DFT results

Crystal; Symmetry; Functional; Result
Sn2Ge; Fm-3m; PBEsol; "unit-cell volume 323.2 Å³; number of atoms in the cell 12"
Sr3CaY2O6; Cm; MACE-MPA-0 (machine-learned potential); "unit-cell volume 389.1 Å³; number of formula units Z 2"